Simulation summary

r²SCAN+rVV10 predicts that I-42d ZnGeP2(100) on F-43m ZnS(100), fit 2 has a closest approach of atoms across the junction of 2.25 angstrom.

r²SCAN+rVV10 predicts that a film of hexagonal TaSi₂(101̄0) on cubic CaS(100), fit 2 has a d_min (film–substrate) of 2.47 angstrom and a dipole potential step across the interface of 1.02 eV.

r²SCAN+rVV10 gives a film of cuprite Cu₂O(110) on tetragonal InGaSb₂(001) [zincblende (100)] a d_min (film–substrate) of 2.21 angstrom.

r²SCAN+rVV10 gives Cmcm Hf3AlN(010) on F-43m GaN(110) a d_min (film–substrate) of 2.34 angstrom and a dipole potential step across the interface of 0.15 eV.

r²SCAN+rVV10 predicts that a film of tetragonal Ca₄Sb₂O(001) on cubic Si(111), fit 3 has a d_min (film–substrate) of 2.73 angstrom.

r²SCAN+rVV10 predicts that a film of cubic ScS(100) on orthorhombic Sb₂Se₃(100) has a d_min (film–substrate) of 2.67 angstrom and a dipole potential step across the interface of -1.44 eV.

r²SCAN+rVV10 gives a film of pyrite CuS₂(110) on rhombohedral MoS₂(0001) a d_min (film–substrate) of 2.91 angstrom and a dipole potential step across the interface of 0.03 eV.

r²SCAN+rVV10 predicts that a film of cubic VN(100) on orthorhombic CsS(101) has a d_min (film–substrate) of 2.58 angstrom and a dipole potential step across the interface of 3.03 eV.